First-principles data

At the DFT-HSE06 level, Ag3 Br2 I1 [Imm2] shows a calculated E_g (direct) of 2.37 eV, a calculated E_g^SOC of 2.21 eV and a calculated direct gap E_g,dir with spin-orbit coupling included of 2.21 eV.